First-principles data

Q: What does HSE06 with spin–orbit coupling give for As<sub>2</sub>Te<sub>5</sub> (space group C2/m)?
A: The intrinsic carrier concentration at 300 K is 1.8e+19 cm^-3, the intrinsic carrier concentration at 600 K is 3.4e+19 cm^-3 and the intrinsic carrier concentration at 900 K is 6.5e+19 cm^-3.

Task: estimate the HSE06 with spin–orbit coupling result for Ga<sub>3</sub>AsTeSe<sub>2</sub> (space group Cm).
Answer: intrinsic carrier concentration at 600 K 3.4e+15 cm^-3 and intrinsic carrier concentration at 900 K 1.1e+17 cm^-3

Q: What does r2SCAN with spin–orbit coupling give for PbS (lead sulfide) (space group Cmcm) (remark: The undoped crystal's own electrons and holes change the coefficient by 10 μV/K or more up to 10¹⁸ per cm³ at 900 K, and the second set's often at heavier doping and lower temperature too. Those values hang on the gap, and on giving electrons and holes the same relaxation time. r2SCAN usually makes a gap too narrow. HSE06 gives these bands a gap of 1.29 eV)?
A: The intrinsic carrier concentration at 600 K is 1.8e+15 cm^-3 and the intrinsic carrier concentration at 900 K is 1.5e+17 cm^-3.

Q: What does r2SCAN with spin–orbit coupling give for NaBa<sub>4</sub>Bi<sub>3</sub>O<sub>12</sub> (space group Im-3m) (remark: The undoped crystal's own electrons and holes change the coefficient by 10 μV/K or more up to 10¹⁸ per cm³ at 900 K, and the second set's often at heavier doping and lower temperature too. Those values hang on the gap, and on giving electrons and holes the same relaxation time. r2SCAN usually makes a gap too narrow. HSE06 gives these bands a gap of 2.13 eV)?
A: The intrinsic carrier concentration at 900 K is 1.6e+17 cm^-3.

Task: estimate the r2SCAN with spin–orbit coupling result for ordered Bi<sub>2</sub>Se<sub>1.5</sub>S<sub>1.5</sub> (space group Pmc2<sub>1</sub>) (remark: The undoped crystal's own electrons and holes change the coefficient by 10 μV/K or more up to 10¹⁹ per cm³ at 900 K, and the second set's often at heavier doping and lower temperature too. Those values hang on the gap, and on giving electrons and holes the same relaxation time. r2SCAN usually makes a gap too narrow. HSE06 gives these bands a gap of 1.11 eV).
Answer: intrinsic carrier concentration at 600 K 2.2e+16 cm^-3 and intrinsic carrier concentration at 900 K 8.4e+17 cm^-3

Q: What does HSE06 with spin–orbit coupling give for Cu<sub>2</sub>ZnSnS<sub>4</sub> (CZTS) (space group I-42m)?
A: The intrinsic carrier concentration at 600 K is 3.9e+14 cm^-3 and the intrinsic carrier concentration at 900 K is 3.6e+16 cm^-3.

Task: estimate the r2SCAN with spin–orbit coupling result for CdGaSbS (space group R3m) (remark: The undoped crystal's own electrons and holes change the coefficient by 10 μV/K or more up to 10¹⁸ per cm³ at 600 K and up to 10¹⁹ at 900 K, and the second set's often at heavier doping and lower temperature too. Those values hang on the gap, and on giving electrons and holes the same relaxation time. r2SCAN usually makes a gap too narrow. HSE06 gives these bands a gap of 0.68 eV).
Answer: intrinsic carrier concentration at 300 K 1.7e+15 cm^-3, intrinsic carrier concentration at 600 K 2.1e+17 cm^-3 and intrinsic carrier concentration at 900 K 1.5e+18 cm^-3

Q: What does r2SCAN with spin–orbit coupling give for ordered CdGe<sub>0.5</sub>Si<sub>0.5</sub>P<sub>2</sub> (space group I-4)?
A: The intrinsic carrier concentration at 900 K is 4.5e+15 cm^-3.

Task: estimate the HSE06 with spin–orbit coupling result for Ca2ZnN2 (space group I4/mmm).
Answer: intrinsic carrier concentration at 900 K 1.5e+16 cm^-3

Task: estimate the HSE06 with spin–orbit coupling result for Mg<sub>3</sub>BiN (space group Pm-3m).
Answer: intrinsic carrier concentration at 600 K 1e+16 cm^-3 and intrinsic carrier concentration at 900 K 2.7e+17 cm^-3

Q: What does HSE06 give for Tb<sub>2</sub>O<sub>2</sub>Te (terbium oxytelluride) (space group I4/mmm)?
A: The intrinsic carrier concentration at 900 K is 5.4e+15 cm^-3.

Q: What does HSE06 with spin–orbit coupling give for ordered GaSb<sub>0.25</sub>As<sub>0.75</sub> (space group P-43m)?
A: The intrinsic carrier concentration at 600 K is 8.5e+15 cm^-3 and the intrinsic carrier concentration at 900 K is 1.7e+17 cm^-3.

Task: estimate the r2SCAN with spin–orbit coupling result for Y4N2Se2S (space group C2/m).
Answer: intrinsic carrier concentration at 900 K 3e+15 cm^-3